compound & space group & functional & remark & result \\
\hline
Al$_{4}$Co$_{2}$Pt & Cm & r2SCAN+rVV10 & another spin order may be lower & net magnetic moment 1.77 μB per formula unit \\
Ca$_{2}$CoO$_{2}$S$_{2}$Zn & P3m1 & B3PW91 & another spin order may be lower & magnetic moment per formula unit 3.00 μB \\
Ca$_{3}$Mn$_{2}$O$_{8}$Sr & P4mm & PBE+U & - & total magnetic moment 0.00 μB per formula unit \\
MgCd2In2As2Se2S & Imm2 & DFT (r2SCAN) & - & magnetic moment per formula unit 0.00 μB \\